Calculated properties

crystal & symmetry & theory & states at Fermi level with spin-orbit coupling [per eV per atom] \\
\hline
gadolinium osmium boride (GdOs$_2$B$_2$) & No. 70 & r2SCAN & 0.30 \\